First-principles data

[r2SCAN+rVV10] Bi2Se [P-3m1, #164]: resistivity × MFP, worst axis = 45.7 ×10⁻¹⁶ Ω m²
[r2SCAN+rVV10] orthorhombic GdAlO3 (100)/cubic InP (110) stack: interface separation energy = 0.637 J/m2, shortest interfacial contact distance = 2.21 Å, interfacial dipole energy = -0.674 eV
[r2SCAN+U] K4Fe2O5 [P21/c]: spacing between the uppermost valence band and the next one of like spin = 0.00 eV
[DFT (LDA)] HgZn2S2Te [P3m1], P substituting for Te (next to 4 Zn), 1 in 8 (remark: doubtful): net spin magnetisation per cell = 0.000 μB, maximum atom-resolved spin moment = 0.000 μB